Ba3Pd3In [Cmcm], (010) surface, ending in 2 Ba over Pd
functional: r2SCAN meta-GGA
work function Φ: 2.0 eV

MnThB₄(110) slab [#55]
functional: r2SCAN meta-GGA
work function Φ: 3.3 eV